Computed values

[vdW-DF3-opt2] zinc-blende MgS: E_f = -1.58 eV/atom; vs measured: MgS (Fm-3m): formation enthalpy -346 kJ/mol (298.15 K)
[r²SCAN+rVV10] RuSn6Bi2 in P-62m: E_f = 0.04 eV/atom
[RPBE] AlB2-type ZrB2 in P6/mmm: E_f = -1.00 eV/atom; vs measured: formation enthalpy -78 kcal/mol (hexagonal)
[r²SCAN+rVV10] Y5Bi4Te in I4/m: E_f = -1.25 eV/atom